First-principles data

When NiPt2CoFe6 [#99] is calculated with PBEsol+DMFT, the largest lasting moment of a d shell in the paramagnet is 2.614 μB and the largest instantaneous moment of a d shell is 2.833 μB.
We ran DFT (r2SCAN) on LaYPd4Si4 [P4/mmm] and found that its colour CIELAB (L*) is 74, its colour CIELAB (a*) is 5, its colour CIELAB (b*) is 8 and its colour CIELAB (C*) is 9.
When NiTiSi2 [#129] is calculated with DFT (r2SCAN), the lattice constant a is 3.575 Å, the lattice constant c is 8.281 Å, the density is 5.106 g/cm³ and the mean distance to the nearest neighbour is 2.440 Å.
When the (111) surface of Ba2CaMoO6 [Fm-3m] (ending in half a plane of Ca over Ba) is calculated with DFT (r2SCAN), the surface energy is 1.15 J/m².
We ran r2SCAN+rVV10 on PaSm2K2Se6 [#12] and found that its field gradient Vzz (K) is -1.12 ×10²¹ V/m², its field gradient's asymmetry (K) is 0.10, its quadrupole coupling size (K) is 1.64 MHz and its highest NQR line (K) is 0.821 MHz.
When MoUSr2O6 [#14] is calculated with r2SCAN+U, the energy above hull is 0.0 meV/atom and the density is 6.98 g/cm³.
We ran DFT (r2SCAN) on InNi6Ti [#123] and found that its nearest neighbours (Ni–Ni) is 2.51 Å, its nearest neighbours (Ti–Ni) is 2.51 Å and its nearest neighbours (Ni–In) is 2.57 Å.
When Tl2CoLa6 [#38] is calculated with r2SCAN+rVV10, the volume is 30.7 Å³ per atom.
We ran DFT (r2SCAN) on MgY3C [#221] and found that its reflectance (450 nm) is 49 %, its reflectance (550 nm) is 46 %, its reflectance (633 nm) is 42 % and its reflectance (650 nm) is 41 %.
We ran DFT (r2SCAN) on Sc2Pt2In3Ga [Cm] (remark: metallic, and in good metals electrons carry most of the heat) and found that its bulk over shear modulus is 2.74, its longitudinal sound speed is 4.18 km/s, its transverse sound speed is 2.07 km/s, its mean sound speed is 2.33 km/s, its Debye temperature is 256 K and its minimum lattice thermal conductivity is 0.64 W/(m K).
When Cu2ScCaSi2 [#164] is calculated with DFT (r2SCAN), the states at the Fermi level is 0.46 per eV per atom.
When RhSbF6 [#225] is calculated with DFT (r2SCAN), the electron density of states mass is 7.8 m_e, the effective density of conduction states at 300 K is 5.5e+20 per cm³, the distance to the next conduction band is 0.00 eV, the hole mass is 8.0 m_e, the hole density of states mass is 25 m_e and the effective density of valence states at 300 K is 3.2e+21 per cm³.
When the (10-11) surface of TlBiTe2 [R-3m] (ending in half a plane of Bi over Te, from the bulk band edges) is calculated with hybrid DFT (HSE06), the surface electron affinity is 3.79 eV.
When calcium orthoborate [#2] is calculated with DFT (r2SCAN), the elastic constant (C44) is 48.1 GPa, the elastic constant (C55) is 55.5 GPa, the elastic constant (C66) is 76.6 GPa, the elastic constant (C14) is -1.9 GPa, the elastic constant (C15) is -30.2 GPa and the elastic constant (C16) is 9.5 GPa.
We ran DFT (r2SCAN) on Sn2CuCa8 [#12] and found that its field gradient Vzz (Cu) is -0.69 ×10²¹ V/m², its field gradient's asymmetry (Cu) is 0.42, its quadrupole coupling size (Cu) is 3.69 MHz, its highest NQR line (Cu) is 1.90 MHz, its field gradient Vzz (Sn) is 5.67 ×10²¹ V/m² and its field gradient's asymmetry (Sn) is 0.91.
We ran DFT (r2SCAN) on Pb2Mg3Li [#224] and found that its bulk modulus is 36 GPa.